ZrNF in P21/c, no. 14
functional: r2SCAN
density: 5.43 g/cm³
energy above competing phases: -100 meV/atom
cohesive energy: 6.61 eV/atom

GaAgLiBa in P2/m, no. 10, superlattice, 1/1 stacking
functional: r2SCAN
density: 5.062 g/cm³
mean distance to the nearest neighbour: 2.819 Å
lattice constant a: 6.282 Å
lattice constant b: 4.571 Å
lattice constant c: 7.943 Å
β of the conventional cell: 112.2 °

Ga12PoS11 in P3m1, no. 156
functional: HSE06+D3
density: 4.49 g/cm³
energy above competing phases: 39 meV/atom

Mo3W2Ta in I4/mmm, no. 139
functional: r2SCAN
density: 14.44 g/cm³
mean distance to the nearest neighbour: 2.745 Å
lattice constant a: 4.489 Å
lattice constant c: 19.10 Å
mean distance from the W site to its 8 nearest neighbours: 2.748 Å

V2WO8 in Cm
functional: r2SCAN+U
density: 4.82 g/cm³
energy above competing phases: 23 meV/atom

MoO in P41, no. 76
functional: r2SCAN
density: 7.96 g/cm³
energy above competing phases: 107 meV/atom
cohesive energy: 5.71 eV/atom

Ti4ScBa5O15 in Cm, no. 8
functional: r2SCAN
density: 5.80 g/cm³

rutile VO2
functional: r2SCAN
density: 4.722 g/cm³
mean distance to the nearest neighbour: 1.910 Å
lattice constant a: 4.540 Å
lattice constant c: 2.830 Å
mean distance from the V site to its 6 nearest neighbours: 1.916 Å
expt.: density 4.65 g/cm³ (C4 (rutile type)), a = 4.549 Å (tetragonal)

CuAs2O6 in C2/c, no. 15
functional: r2SCAN+U
density: 5.74 g/cm³

amorphous Al0.55Ge0.4Si0.05O1.72
functional: r2SCAN+rVV10
remark: a learned potential made the glass
density: 3.79 g/cm³

WTa3Ti2 in P-1, no. 2
functional: r2SCAN
density: 13.17 g/cm³
energy above competing phases: 36 meV/atom
cohesive energy: 6.84 eV/atom
states at Fermi level: 1.15 per eV per atom

Au7Si2 in P-3m1
functional: PBEsol
density: 15.81 g/cm³
mean distance to the nearest neighbour: 2.628 Å
lattice constant a: 4.539 Å
lattice constant c: 8.444 Å
mean distance from the Au site to its first shell of neighbours: 3.009 Å

AgFe8 in I4/mmm, no. 139
functional: r2SCAN
density: 8.206 g/cm³
mean distance to the nearest neighbour: 2.456 Å
lattice constant a: 8.679 Å
lattice constant c: 2.980 Å
mean distance from the Ag site to its 8 nearest neighbours: 2.615 Å

Ag2TaXeF11 in Cm
functional: r2SCAN+rVV10
density: 5.46 g/cm³
energy above competing phases: 32 meV/atom
cohesive energy: 3.67 eV/atom

Ta16TiBa7O48 in P-31m, no. 162
functional: r2SCANh
density: 7.10 g/cm³
energy above competing phases: 56 meV/atom

AuIn2 in R-3m
functional: PBEsol
density: 10.06 g/cm³
mean distance to the nearest neighbour: 2.823 Å
lattice constant a: 3.592 Å
lattice constant c: 18.90 Å
mean distance from the Au site to its 12 nearest neighbours: 3.208 Å
expt.: AuIn2 (Fm-3m): density 10.3 g/cm³